Calculated properties

Task: estimate the r2SCAN result for AgFe4Pd15 in P4/mmm.
Answer: volume magnetization μ0M 0.74 T and spin polarization ratio at the Fermi level -56 %

Q: What does r²SCAN+rVV10 give for the (0001) surface of CoGeTe3 in R-3 (ending in 3 Te over Ge)?
A: The Δz of surface Te (positive away from the slab center) is 0.04 Å.

Q: What does r²SCAN+rVV10 give for TlSe(110)/TlInSe2(110)?
A: The work of separation (WoS) is 0.643 J/m^2, the shortest interfacial contact distance is 3.42 Å and the dipole-induced potential shift at the interface is 0.0482 eV.

Task: estimate the r²SCAN+U result for Ir2NiO5 in C2/m.
Answer: ρ 10.44 g cm⁻³, energy above the convex hull of competing phases 53 meV per atom and DOS at EF 0.35 per eV per atom

Q: What does r2SCAN give for AlGeMo in Fdd2?
A: The ρ is 7.25 g cm⁻³, the energy above the convex hull of competing phases is 9 meV per atom, the E_coh is 4.62 eV/atom and the DOS at EF is 0.58 per eV per atom.

Q: What does r2SCAN give for AuCu9Pt2 in P4/mmm?
A: The average atomic basin volume of platinum from Bader analysis is 17.7 Å3, the average atomic basin volume of copper from Bader analysis is 11.0 Å3 and the average atomic basin volume of gold from Bader analysis is 17.9 Å3.

Task: estimate the r²SCAN+DMFT at 600 K with a fixed double counting result for Ti6Fe7Al16 in Fm-3m.
Answer: magnetic-ion character at the poorer band edge in DMFT, set to 0 if gapless or if a wide band determines the gap 0.00 %

Q: What does r²SCAN + SOC give for electrons as charge carriers in AlAs4In3 in P-43m (remark: The undoped crystal's own electrons and holes change the coefficient by 10 μV/K or more up to 10¹⁸ per cm³ at 900 K, and the second set's often at heavier doping and lower temperature too. Those values hang on the gap, and on giving electrons and holes the same relaxation time. r2SCAN usually makes a gap too narrow. HSE06 gives these bands a gap of 0.93 eV)?
A: The maximum S²σ/τ at 900 K for abs(S) ≥ 100 μV/K is 4.5 ×10¹⁰ W/(m K² s).